Calculated properties

interstitial H at the type-B CoSi2(111)/Si(111) interface, areal density 1.95 × 10¹⁴ cm⁻² by hybrid DFT (HSE06) (remark: the contact is strongly strained; a lone dopant may differ; an idealized interface; the same calculation in r2SCAN failed its lab check) => segregation energy relative to bulk silicon -1.44 eV, segregation energy from bulk CoSi2 -0.44 eV, impurity energy in bulk CoSi2 relative to bulk silicon -1.00 eV